CaV2O6 [C2/m], +1% uniaxial strain along [001], other dimensions held
functional: HSE06+BSE
binding energy of the first direct exciton: 1.810 eV
lowest dipole-allowed exciton energy: 2.697 eV
n at 589 nm including e–h interaction: 2.130

Tl2MnPa2S6 [C2/m]
functional: r²SCAN+rVV10
Mn–S nearest-neighbor distance: 2.61 Å
Pa–S nearest-neighbor distance: 2.73 Å
Tl–S nearest-neighbor distance: 3.20 Å